According to r2SCAN meta-GGA, Rh10As4P (space group R-3m) has a plasma frequency of 5.85 eV, a r.m.s. Fermi speed of 7.64 ×10⁵ m/s, a resistivity–mean free path product (ρλ) of 11.3 ×10⁻¹⁶ Ω m², a smallest principal plasma frequency of 5.40 eV, a maximum Drude plasma frequency of 6.06 eV and an electrical resistivity times electron mean free path (ρ·λ) for transport along the best axis of 10.6 ×10⁻¹⁶ Ω m².